Q: What does HSE06 give for a randomly substituted solid solution of Hg<sub>0.971</sub>Sr<sub>0.029</sub>Se (#216)?
A: The theoretical band gap in the presence of spin-orbit coupling is 0.00 eV and the theoretical bandgap bowing coefficient b is -0.12 eV.

Task: estimate the HSE06 result for Hf<sub>3</sub>CSe<sub>3</sub> (#11).
Answer: theoretical band gap in the presence of spin-orbit coupling 0.00 eV

Q: What does r²SCANh give for Cu16ReB15S32 (P-4)?
A: The theoretical band gap in the presence of spin-orbit coupling is 1.57 eV, the crystal density is 4.33 g/cm3 and the signed distance to the hull of all other phases (positive above) is 36 meV/atom.

Task: estimate the r2SCAN result for ScRhIrGa (#47).
Answer: theoretical band gap in the presence of spin-orbit coupling 0.00 eV

Task: estimate the r2SCAN result for MgPt9Zn2 (P4/mmm).
Answer: theoretical band gap in the presence of spin-orbit coupling 0.00 eV

Task: estimate the r2SCAN result for MgZr<sub>2</sub>Ir<sub>2</sub> (#71).
Answer: theoretical band gap in the presence of spin-orbit coupling 0.00 eV

Q: What does r²SCAN+rVV10 give for Ag<sub>2</sub>I<sub>2</sub>Cl<sub>5</sub> (#12)?
A: The theoretical band gap in the presence of spin-orbit coupling is 0.00 eV.

Q: What does HSE06 give for Ba<sub>2</sub>MgReN<sub>4</sub> (#11)?
A: The theoretical band gap in the presence of spin-orbit coupling is 0.00 eV.